First-principles data

When rock-salt yttrium bismuthide (space group Fm-3m, no. 225) is calculated with r2SCAN, the cell volume V (Z = 4) is 252.6 Å³.

We ran rev-vdW-DF2 on WPt4S7Se3 (space group P3m1, no. 156) and found that its cell volume V is 287.8 Å³ and its number of atoms in the cell is 15.

We ran PBEsol on YScAlN3 (space group P3m1) and found that its cell volume V is 67.47 Å³ and its number of formula units Z is 1.

We ran LDA on Cd4ZnSTe4 (space group R3m, no. 160) and found that its cell volume V (hexagonal axes) is 910.6 Å³ and its number of formula units Z is 3.

We ran r2SCAN on ScNi5Sb (space group P4/mmm, no. 123) and found that its cell volume V (Z = 1) is 96.53 Å³ and its volume per atom is 13.79 Å³.

We ran SOGGA on stannite Cu2ZnGeTe4 and found that its cell volume V is 420.3 Å³ and its number of atoms in the cell is 16.

We ran r2SCAN on Zn3Se2Te (space group P63mc, no. 186) and found that its cell volume V (12 atoms) is 296.0 Å³ and its volume per atom is 24.66 Å³.

We ran r2SCAN on Li2AuF5 (space group P21/c, no. 14) and found that its cell volume V is 184.8 Å³, its number of formula units Z is 2 and its volume per atom is 11.55 Å³.